First-principles data

Within LDA, tetragonal intermetallic La5Zn2Sn (#140) is found to have a density of states N(E) averaged over approximately EF ± 0.4 eV of 1.220 states/eV per atom.

A cesium self-interstitial (Cs(i)) in orthorhombic CsOH·2H2O (#29) was studied in r²SCAN with HSE06 band edges, where its N_unpaired (q = +1) equals 0.00 and its N_unpaired (q = 0) equals 1.

Within r²SCAN, cubic intermetallic ScCo2Ga (#225) is found to have a plasma energy of 3.51 eV, an rms electron group velocity at EF of 3.91 ×10⁵ m/s and a ρ0λ product of 17.3 ×10⁻¹⁶ Ω m².

hexagonal intermetallic La7Pd3 (#186) was studied in r²SCAN, where its La 5d orbital occupancy per atom equals 2.2, its centroid of the occupied La 5d PDOS (EF = 0) equals -1.33 eV, its La 4f orbital occupancy per atom equals 0.1, its centroid of the occupied La 4f PDOS (EF = 0) equals -1.59 eV, its Pd 4d orbital occupancy per atom equals 9.2 and its centroid of the occupied Pd 4d PDOS (EF = 0) equals -3.60 eV.

A vacancy on the selenium sublattice (VSe) in monoclinic ordered AgInSe1.5S0.5 (#5) (site 4c at 0.24 0.24 0.24, in the growth that favours it most) was studied in r²SCAN+rVV10 with HSE06 band edges, where its E_form (EF at midgap) equals 1.51 eV.

A self-trapped hole in In6S7 (P21/m) was studied in r²SCAN (remark: no self-trapped carrier was found), where its self-trapping energy equals 0.00 eV.

Within MS1, monoclinic intermetallic Nb2Ta (#12) (+1% uniaxial strain along [100]) is found to have a density of states N(E) averaged over approximately EF ± 0.2 eV of 1.415 states/eV per atom, an average Fermi velocity of 4.756 10⁵ m/s, an energy relative to the unstrained structure of 0.680 meV/atom and a σ (uniaxial, tension positive) of 1.175 GPa.

rhombohedral CuSbS3 (#148) (at 600 K) was studied in r²SCAN+rVV10, where its lattice thermal conductivity along the a axis within a single 100 nm grain equals 4.6 W m⁻¹ K⁻¹, its lattice thermal conductivity along the b axis within a single 100 nm grain equals 4.6 W m⁻¹ K⁻¹ and its lattice thermal conductivity along the c axis within a single 100 nm grain equals 0.66 W m⁻¹ K⁻¹.

La4Ge3 (I-43d) was studied in r²SCAN, where its bulk elastic modulus equals 52 GPa.

tetragonal intermetallic Ti3Fe4Zn (#123) was studied in r²SCAN, where its elastic stiffness constant C11 equals 185 GPa, its elastic stiffness constant C12 equals 105 GPa, its elastic stiffness constant C13 equals 78.2 GPa, its elastic stiffness constant C33 equals 187 GPa, its elastic stiffness constant C44 equals 54.9 GPa and its elastic stiffness constant C66 equals 77.0 GPa.

orthorhombic La2WO6 (lanthanum tungsten oxide) (#19) (at 600 K) was studied in r²SCAN, where its lattice thermal conductivity along the a axis within a single 100 nm grain equals 1.4 W m⁻¹ K⁻¹, its lattice thermal conductivity along the b axis within a single 100 nm grain equals 1.3 W m⁻¹ K⁻¹ and its lattice thermal conductivity along the c axis within a single 100 nm grain equals 1.3 W m⁻¹ K⁻¹.

triclinic Ag3AuAl4S2Te6 (#1) was studied in vdW-DF-cx (remark: doubtful: it includes the strain energy of another functional's geometry), where its formation energy from the elements equals -0.3 eV/atom.